DFT results

Within PBE, a 2D sheet of Hf<sub>3</sub>S<sub>4</sub>Se<sub>2</sub> (remark: doubtful) is found to have an average electron effective mass of 0.41 m_e.

ordered Sc<sub>0.5</sub>In<sub>0.5</sub>N (R-3m, no. 166) was studied in PBEsol, where its average electron effective mass equals 0.69 m_e.

Tl<sub>2</sub>TeCl<sub>6</sub> (Fm-3m, no. 225) was studied in PBE, where its average electron effective mass equals 0.45 m_e.

Within r2SCAN, rhombohedral GeTe (-1.6% equibiaxial strain in (0001)) is found to have an average electron effective mass of 0.17 m_e.